DFT results

Crystal & Symmetry & Theory & Remark & Magnetic moment per formula unit [μB] \\
\hline
ScGaN2 & R-3m & r²SCAN & - & 0.00 \\
lithium hexafluoromanganate(IV) (Li2MnF6) & P42/mnm & PBE & - & 3.00 \\
La2Mn2O7 & Cmc21 & r²SCAN & the magnetic order is undecided & 0.00 \\
CsNa2Sn2Cl7 & Fmm2 & r²SCAN & - & 0.00 \\
Rh3Pt2Ni & P3m1 & optB86b-vdW & not the ground state & 1.93 \\
Sr2PtAu & Fm-3m & r²SCAN+rVV10 & - & 0.00 \\
Th3Ni3Sb4 & I-43d & r²SCAN & - & 0.00 \\
sodium borofluoride (NaBF4) & I-42m & r²SCAN & - & 0.00 \\
Ta2VO3 & P4/mmm & PBE & - & 0.68 \\
KNaNi2F6 & Cmcm & r²SCAN & - & 0.00 \\
VSe2 & R3m & HSE06+D3(BJ) & other calculations of this phase find no net moment & 1.04 \\
Y2Zn3 & Cmcm & PBEsol & - & 0.00 \\